{"formula": "MgPd3Zn3", "sg": "#166", "xc": "r2SCAN", "ε″ (interband, 3 eV)": 6.9, "ε″ (interband, 5 eV)": 5.2}
{"formula": "Pd(SeO3)2", "sg": "#14", "case": "calculated at 300 K", "xc": "r2SCAN", "median v_g of heat-carrying phonons along the direction of lowest κ [km s⁻¹]": 1.8, "median phonon lifetime (heat-carrying modes, minimum-κ direction) [ps]": 31}
{"formula": "MnCu4Sn", "sg": "#216", "case": "(100) surface, terminated by 2 Cu, with Sn beneath", "xc": "r2SCAN", "work function Φ [eV]": 4.23}
{"formula": "hexagonal MoS2(0001) grown on rhombohedral IrF3(01-12)", "xc": "r²SCAN+rVV10", "interfacial work of separation [J/m^2]": 0.321, "shortest film–substrate distance [Å]": 2.76, "potential step due to the interface dipole [eV]": -1.25}
{"formula": "a-ZrNbSiP (atomic ratio Zr:Nb:Si:P = 62:22:6:10)", "xc": "r2SCAN", "remark": "a learned potential made the glass", "density ρ [g/cm³]": 6.63}
{"formula": "ramsdellite TiO2", "sg": "Pnma", "case": "electrons", "xc": "HSE06 + spin-orbit coupling", "Seebeck coefficient S at T = 900 K and doping concentration 1e+18 cm⁻³ [μV/K]": -832, "Seebeck coefficient S at T = 900 K and doping concentration 1e+19 cm⁻³ [μV/K]": -634, "Seebeck coefficient S at T = 900 K and doping concentration 1e+20 cm⁻³ [μV/K]": -436, "Seebeck coefficient S at T = 900 K and doping concentration 1e+21 cm⁻³ [μV/K]": -242}
{"formula": "Hf5TaFe6", "sg": "#65", "xc": "r2SCAN", "Hf 5d projected DOS at the Fermi level (states/eV per Hf atom)": 0.25, "Ta 5d projected DOS at the Fermi level (states/eV per Ta atom)": 0.29, "Fe 3d projected DOS at the Fermi level (states/eV per Fe atom)": 0.30}
{"formula": "Y2CuSi3", "sg": "#69", "xc": "r2SCAN", "Y 4d projected DOS at the Fermi level (states/eV per Y atom)": 0.53, "Cu 3d projected DOS at the Fermi level (states/eV per Cu atom)": 0.065, "Si 3p projected DOS at the Fermi level (states/eV per Si atom)": 0.094}
{"formula": "CaPtCuAl5", "sg": "#44", "xc": "r2SCAN", "Pt 5d orbital occupancy per atom": 9.1, "occupied Pt 5d band centre relative to E_F [eV]": -4.58, "Cu 3d orbital occupancy per atom": 9.7, "occupied Cu 3d band centre relative to E_F [eV]": -4.11, "Al 3p orbital occupancy per atom": 2.3, "occupied Al 3p band centre relative to E_F [eV]": -3.71}
{"formula": "Ta6NbAl", "sg": "Pm-3", "xc": "r2SCAN", "Ta-site V_zz [×10²¹ V/m²]": 20.8, "asymmetry parameter of the electric field gradient at Ta": 0.96, "modulus of the tantalum nuclear quadrupole coupling e²Qq/h [MHz]": 1598, "highest nuclear quadrupole resonance frequency of tantalum [MHz]": 309, "Nb-site V_zz [×10²¹ V/m²]": 0.00, "Al-site V_zz [×10²¹ V/m²]": 0.00}
{"formula": "Sn3SeS3", "sg": "#11", "xc": "r²SCAN+rVV10", "ε″ (interband, 3 eV)": 10, "ε″ (interband, 5 eV)": 10}
{"formula": "MgCo(OH)2Cl2", "sg": "#156", "xc": "r²SCAN+U+rVV10", "m*_DOS (electrons) [m₀]": 12, "effective density of states in the conduction band at 300 K [cm⁻³]": 1e+21, "gap to the next-higher conduction band in the same spin channel [eV]": 0.47, "energy of the opposite-spin conduction band minimum above the CBM [eV]": 0.79, "hole effective mass m_p* [m₀]": 2.5, "hole DOS effective mass [m₀]": 3.6}
{"formula": "wurtzite MgTe", "case": "uniaxial strain ∥ [11-20]: -1.5%", "lab value": "unstrained MgTe (β, wurtzite, P63mc): band gap = 3.49 eV (direct)", "xc": "r²SCAN0", "calculated minimum direct band gap [eV]": 4.374, "strain energy [meV/atom]": 0.885, "uniaxial stress σ (positive in tension) [GPa]": -0.605}
{"formula": "PbSn3S6", "sg": "#11", "xc": "r²SCAN+rVV10", "Pb-site V_zz [×10²¹ V/m²]": 26.3, "asymmetry parameter of the electric field gradient at Pb": 0.44}
{"formula": "cubic FeRh(100)/rutile CoF2(110) stack", "xc": "r²SCAN+rVV10 with HSE06 band edges", "remark": "this method failed a lab check: a barrier's change between two metals on one substrate", "n-type barrier height [eV]": 2.50, "p-type barrier height [eV]": 2.47}
{"formula": "DyAl3C3", "sg": "#194", "xc": "the study of doping limits (r²SCAN, against HSE06's band edges)", "depth of the n-type pinning level below the bottom of the conduction band [eV]": -1.19, "lowest Fermi level attainable by p-type doping, referenced to the VBM [eV]": -0.05}
{"formula": "Rb2BaThTe4", "sg": "#10", "xc": "r2SCAN", "lowest optical-branch frequency at the BZ center (negative for an imaginary mode) [cm^-1]": 41.18, "mean electronic dielectric constant ε_∞": 5.077, "mean long-wavelength refractive index": 2.253}
{"formula": "C13H10ClNO3S", "sg": "P-1", "xc": "r²SCAN+rVV10", "cell volume per atom [Å^3/atom]": 10.3}
{"formula": "MgVSiO4", "sg": "Imma", "case": "temperature: 300", "xc": "r²SCAN+U", "remark": "without scattering by spins", "maximum directional κ_L at 300 K from the r2SCAN+U phonon Boltzmann transport equation [W m-1 K-1]": 28.49, "average lattice thermal conductivity of the isotopically pure crystal at 300 K (BTE, r2SCAN+U) [W m-1 K-1]": 27.28, "lattice thermal conductivity along the a axis at 300 K from the Boltzmann transport equation with r2SCAN+U [W m-1 K-1]": 28.44, "b-axis κ_L at 300 K from the phonon BTE with r2SCAN+U [W m-1 K-1]": 28.49, "phonon thermal conductivity in the c direction at 300 K from the BTE with r2SCAN+U force constants [W m-1 K-1]": 23.46}
{"formula": "Ba3Ru2Sn7", "sg": "#65", "xc": "r2SCAN", "bulk resistivity times mean free path along the axis where the product is largest [×10⁻¹⁶ Ω m²]": 48.7}
{"formula": "Cs5GeAs3", "sg": "#62", "case": "calculated at 300 K", "xc": "r²SCAN+rVV10", "cubic force at classical thermal amplitudes (% of harmonic)": 25, "percentage contribution of four-phonon processes to the scattering of heat-carrying phonons": 13, "100 × κ_C/(κ_P + κ_C)": 42}
{"formula": "Ca4SnSiO8", "sg": "#65", "xc": "WC", "remark": "doubtful: it includes the strain energy of another functional's geometry", "formation energy per atom [eV per atom]": -2.71}
{"formula": "Ag2SnSe3", "sg": "#43", "case": "(010) surface, d_slab = 19.2 Å", "xc": "LDA", "remark": "doubtful: it includes the strain energy of another functional's geometry", "surface energy per unit area [J/m^2]": 0.42}
{"formula": "BaAu2S2", "sg": "#141", "xc": "r²SCAN+rVV10", "conduction-band effective mass parallel to the ab plane [m₀]": 0.55, "m_e* along c [m₀]": 0.29}